First-principles data

Nb2CuO6 (space group Pbcn, orthorhombic) by r2SCAN+U (remark: without scattering by spins) → lattice thermal conductivity along a at 300 K by the Boltzmann equation in r2SCAN+U 3.35 W/(m K), lattice thermal conductivity along b at 300 K by the Boltzmann equation in r2SCAN+U 5.11 W/(m K), lattice thermal conductivity along c at 300 K by the Boltzmann equation in r2SCAN+U 4.96 W/(m K), lattice thermal conductivity in its best direction at 300 K by the Boltzmann equation in r2SCAN+U 5.11 W/(m K), mean lattice thermal conductivity with one isotope of each element at 300 K by the Boltzmann equation in r2SCAN+U 4.51 W/(m K)